First-principles data

## cubic ZnSe(110) on a rhombohedral CaCN₂(112̄0) substrate, coincidence cell 2
r2SCAN+rVV10 results
interfacial work of separation: 0.773 J/m^2
d_min (film–substrate): 2.08 Å
interface dipole: 2.11 eV

## MoRh₂Ba₃O₉ (P6₃/mmc, #194), 300 K
DFT (r2SCAN) results
phonon frequency below which 50% of the heat is carried: 64 1/cm
phonon frequency below which 90% of the heat is carried: 213 1/cm

## NbFeSr₂O₆ (P2₁/c, #14)
r2SCAN+U results
largest spin magnetic moment in an atom-centered sphere: 4.02 μ_B
stabilization energy of the best altermagnetic state over the best competing magnetic state: -18 meV per magnetic atom

## Hf2FeCo (P4/mmm)
r2SCAN+SOC results
local orbital moment on Co for spin quantisation along the c axis: 0.058 μ_B
Fe orbital magnetic moment (spin quantization axis along [110]): 0.020 μ_B
Co orbital magnetic moment (spin quantization axis along [110]): 0.060 μ_B

## Gd0.375Y0.625VO3 (Pnma), random alloy
r2SCAN+U results
ΔH_mix: 0.7 meV atom⁻¹
Ω (regular solution model): 0.015 eV per shared site
net spin magnetization: 0.12 Bohr magnetons per atom
density: 6.23 g cm⁻³
unit-cell volume increase over the Vegard value: 0.0 %

## ReEuBa₂O₆ (Fm3̄m, #225)
DFT (r2SCAN) results
Vzz(Ba): 0.00 ×10²¹ V/m²
Vzz(Eu): 0.00 ×10²¹ V/m²
Vzz(Re): 0.00 ×10²¹ V/m²
Vzz(O): 1.19 ×10²¹ V/m²
oxygen electric field gradient (EFG) asymmetry parameter: 0.00
magnitude of the O quadrupole coupling constant: 0.735 MHz

## MnGeO₃ (C2/c, #15)
r2SCAN+U results
second-order elastic constant C44: 59.6 GPa
second-order elastic constant C55: 46.6 GPa
second-order elastic constant C66: 50.1 GPa
second-order elastic constant C15: 23.6 GPa
second-order elastic constant C25: 19.5 GPa
second-order elastic constant C35: 19.7 GPa

## ZrS (P4/nmm), +1.6% biaxial strain in the (110) plane
hybrid DFT (HSE06) results
N(E) within ~0.2 eV of EF: 0.553 states/eV per atom

## Pt2SnSiS2 (P21)
AM05 results
atomic volume: 17.7 Å3/atom

## Ag₃LaS₃ (R3̄, #148)
DFT (r2SCAN) results
average vibrational frequency of the silver atoms: 67 1/cm
average vibrational frequency of the lanthanum atoms: 108 1/cm
average vibrational frequency of the sulfur atoms: 214 1/cm

## Zn₄Pd₃AgBa₂ (C222, #21)
hybrid DFT (HSE06) results
remark: doubtful: the cell and its end members may not have kept one structure
mixing energy relative to BaAg₂Zn₂ and BaPd₂Zn₂ in the I4/mmm structure: 10.74 meV atom⁻¹

## Al₃Zn₄CuLa₂ (P4̄m2, #115)
DFT (r2SCAN) results
NN Zn–Al separation: 2.52 Å
NN Cu–Zn separation: 2.53 Å
NN La–Al separation: 3.30 Å

## UKH₂Br₈ (P1̄, #2)
r2SCAN+rVV10 results
calculated band gap: 1.64 eV

## VWTa₂S₈ (P3m1, #156)
OFR2 results
remark: doubtful
N(E) within ~0.4 eV of EF: 0.398 states/eV per atom
spin polarization near EF: -14.98 %

## VWTa₂ (P4/mmm, #123)
PBEsol+SOC results
calculated band gap: 0.00 eV

## TiSrSi₃O₉ (P6̄c2, #188), 300 K
DFT (r2SCAN) results
a-axis phonon thermal conductivity κph: 2.5 W m⁻¹ K⁻¹
lattice contribution to the b-axis thermal conductivity: 2.5 W m⁻¹ K⁻¹
κ_lat (c axis): 4.0 W m⁻¹ K⁻¹